Computed values

## Mg2SnGeN4 (Pmn21)
DFT (r2SCAN) results
longest distance from Ge to its first shell of neighbours: 1.882 Å

## TaGeW<sub>2</sub>Si<sub>2</sub> (Amm2), at 20 GPa
DFT (r2SCAN) results
longest distance from Ge to its first shell of neighbours: 3.277 Å
change in volume: -7.869 %

## ZrPtGe (Pnma), +1% biaxial strain in the (001) plane
DFT (r2SCAN) results
longest distance from Ge to its first shell of neighbours: 2.917 Å
strain normal to the (001) plane: -0.729 %